First-principles data

SnGeO4 (space group F-43m, cubic)
functional: rigid-ion Morse (force field)
unit cell volume: 592.2 Å³
number of atoms in the cell: 24

CaLaZn (space group I4mm, tetragonal)
functional: DFT-r2SCAN
unit cell volume (6 atoms): 184.0 Å³

2H-tungsten diselenide (space group P63/mmc, hexagonal)
functional: LDA+SOC
unit cell volume: 117.2 Å³
number of atoms in the cell: 6
volume per atom: 19.53 Å³

K3In2Cl5 (space group I4/mmm)
functional: mBEEF
unit cell volume (20 atoms): 656.4 Å³